compound & space group & theory & formation energy per atom [eV atom⁻¹] \\
\hline
Cu$_{4}$Zr$_{2}$Si$_{3}$Ge & Amm2, no. 38 & r²SCAN+SOC & -0.5 \\
Rh$_{4}$BaP$_{2}$ & P4$_{2}$/mnm, no. 136 & r2SCAN & -0.7 \\
Np$_{2}$NiRbS$_{4}$ & Cmcm, no. 63 & r2SCAN & -1.7 \\
Mg$_{2}$GeSe$_{4}$ & Pnma, no. 62 & vdW-DF-cx & -0.8 \\
YLa$_{7}$O$_{12}$ & C2/c, no. 15 & HSE06 & -3.5 \\
CrIrAl$_{2}$O$_{8}$ & Cmmm, no. 65 & r2SCAN & -2.1 \\
Re$_{3}$V$_{4}$ & R$\bar{3}$m, no. 166 & r2SCAN & -0.4 \\
Hg$_{2}$CuCsCl$_{8}$ & P$\bar{1}$, no. 2 & r²SCAN+rVV10 & -1.0 \\